First-principles data

According to DFT-PBEsol, TiScMg (space group No. 107) has an elastic constant C13 of 48.88 GPa, an elastic constant C33 of 85.90 GPa, an elastic constant C44 of 58.68 GPa, a Drude plasma energy (mean over directions) of 2.781 eV, a Drude plasma energy (in the basal plane) of 3.057 eV and a Drude plasma energy (along c) of 2.122 eV.
According to DFT-r2SCAN, RuNb2 (space group No. 139) has an elastic constant C13 of 154.7 GPa, an elastic constant C33 of 349.8 GPa, an elastic constant C44 of 73.96 GPa, a Poisson's ratio (Hill average) of 0.368, a longitudinal speed of sound in a polycrystal of 5.732 km/s and a transverse speed of sound in a polycrystal of 2.615 km/s.
According to DFT-HSE06, AlCoPt2 (space group No. 123) has an elastic constant C13 of 163.6 GPa, an elastic constant C33 of 280.2 GPa, an elastic constant C44 of 103.6 GPa, a largest spin moment on one atom of 2.106 μB, a Poisson's ratio (Hill average) of 0.329 and a longitudinal speed of sound in a polycrystal of 4.640 km/s.
According to DFT-PBEsol, CoRhMo2 (space group No. 123) has an elastic constant C13 of 202.3 GPa, an elastic constant C33 of 466.7 GPa, an elastic constant C44 of 189.6 GPa, a Poisson's ratio (Hill average) of 0.284, a longitudinal speed of sound in a polycrystal of 6.638 km/s and a transverse speed of sound in a polycrystal of 3.643 km/s.